Computed values

interface of MgSSe (18.75% Se) with InAlAs (25% In), (110) orientation, at the in-plane lattice constant of GaAs by HSE06 with spin–orbit coupling => Ev(MgS0.8125Se0.1875) - Ev(In0.25Al0.75As) -2.277 eV, calculated energy gap of MgS0.8125Se0.1875 4.115 eV, calculated energy gap of In0.25Al0.75As 1.662 eV
interface of Ba0.5Pb0.5SnO3 with BaSn0.25Ti0.75O3, (001) orientation, at the in-plane lattice constant of PbSnO3 by a dielectric-dependent hybrid with spin–orbit coupling => Ev(Ba0.5Pb0.5SnO3) - Ev(BaSn0.25Ti0.75O3) 0.0849 eV, calculated energy gap of Ba0.5Pb0.5SnO3 3.06 eV, calculated energy gap of BaSn0.25Ti0.75O3 3.43 eV